Calculated properties

Formula, Symmetry, Theory, Remark, Result
indium(II) sulfide, Pnnm, MACE-MPA-0 (machine-learned potential), doubtful: it relaxed to a cell whose proportions differ from the given one's by over 8%, unit-cell volume (8 atoms) 199.4 Å³
GaInS2, P-6m2, PBE+D3(BJ), -, unit-cell volume 190.0 Å³; number of formula units Z 2